DFT results

With DFT (r2SCAN), we obtain for orthorhombic V₃Pd₂Pt₃ (#71) an energy above hull of 57 meV/atom, a cohesive energy of 5.39 eV/atom, a states at Fermi level of 0.90 per eV per atom, an unenhanced Sommerfeld coefficient of 17.04 mJ/(mol K²), a density of 13.52 g/cm³ and a formation energy with spin-orbit coupling of -0.479 eV/atom.